Computed values

Formula; Space group; Functional; Result
InGa2AlO6; R-3; r²SCAN; "conventional cell volume (hexagonal axes) 314.7 Å³; number of atoms in the cell 30"
B2 ZrIr; -; r²SCAN; "conventional cell volume 35.72 Å³; number of formula units Z 1"